Simulation summary

| formula | symmetry | theory | result |
|---|---|---|---|
| rubidium fluoride RbF<sub>2</sub> | I4/mmm | AM05 | unit cell volume 118.9 Å³; number of formula units Z 2; volume per atom 19.82 Å³ |
| titanium palladium carbide Ti<sub>2</sub>PdC | Cmcm | r2SCAN | unit cell volume 209.4 Å³; number of atoms in the cell 16 |
| Fe3Ge | Pm-3m | r2SCAN | unit cell volume (Z = 1) 49.08 Å³ |
| alpha-NaOH | Cmcm | PET-OMAD-S (machine-learned potential) | unit cell volume 124.5 Å³; number of atoms in the cell 12 |
| lithium barium selenide Li<sub>2</sub>BaSe<sub>2</sub> | P-3m1 | PBEsol+D3(BJ) | unit cell volume 119.1 Å³; number of formula units Z 1; volume per atom 23.82 Å³ |
| BaSnSi3O9 | P-6c2 | r2SCAN | unit cell volume 390.6 Å³; number of formula units Z 2; volume per atom 13.95 Å³ |
| TlGaO2 | C2 | r2SCAN+rVV10 | unit cell volume (16 atoms) 245.6 Å³ |
| lanthanum nickel arsenide La<sub>2</sub>NiAs | Pnma | HSE06 | unit cell volume (16 atoms) 396.0 Å³; volume per atom 24.75 Å³ |
| NaCl-type NdN | - | PBE | unit cell volume (8 atoms) 137.7 Å³ |
| tetragonal WSi<sub>2</sub> | - | PBEsol | unit cell volume (Z = 2) 80.08 Å³ |
| intermetallic YTi<sub>2</sub>Al<sub>9</sub> | P-3m1 | r2SCAN | unit cell volume (12 atoms) 199.2 Å³ |
| pyrite-type CdSe<sub>2</sub> | - | r2SCAN | unit cell volume 298.0 Å³; number of formula units Z 4; volume per atom 24.83 Å³ |
| hafnium iron selenide Hf<sub>6</sub>FeSe<sub>2</sub> | P-62m | HSE12 | unit cell volume 167.7 Å³; number of atoms in the cell 9 |
| Cs<sub>4</sub>Sn<sub>3</sub>I<sub>2</sub>Br<sub>10</sub> | P4/m | r2SCAN+rVV10 | unit cell volume 715.2 Å³; number of formula units Z 1; volume per atom 37.64 Å³ |
| InZn | Pmmn | optB86b-vdW | unit cell volume (4 atoms) 85.02 Å³ |
| Sb16S3F42 | P1 | r2SCAN+rVV10 | unit cell volume 1016 Å³; number of formula units Z 1 |
| antifluorite Rb<sub>2</sub>O | Fm-3m | PET-OMAD-S (machine-learned potential) | unit cell volume (Z = 4) 301.1 Å³ |
| indium chromium fluoride In<sub>3</sub>CrF<sub>6</sub> | R-3 | r2SCAN | unit cell volume (hexagonal axes, 60 atoms) 987.0 Å³ |
| PoGa2Se4 | I4/m | PBEsol | unit cell volume (14 atoms) 361.7 Å³; volume per atom 25.83 Å³ |
| hafnium niobium carbide HfNb<sub>2</sub>C<sub>2</sub> | Immm | r2SCAN | unit cell volume 138.9 Å³; number of formula units Z 2; volume per atom 13.89 Å³ |
| ruthenium iridium selenide RuIrSe<sub>4</sub> | P-3m1 | r2SCAN+rVV10 | unit cell volume 127.9 Å³; number of formula units Z 1 |
| V<sub>4</sub>Si<sub>2</sub>C | Pbam | r2SCAN | unit cell volume (Z = 2) 170.9 Å³ |
| C<sub>21</sub>H<sub>12</sub>OS<sub>2</sub> | P2/c | BEEF-vdW | unit cell volume 851.1 Å³; number of formula units Z 2; volume per atom 11.82 Å³ |
| NiTeSe | P3m1 | PBEsol | unit cell volume 58.01 Å³; number of formula units Z 1 |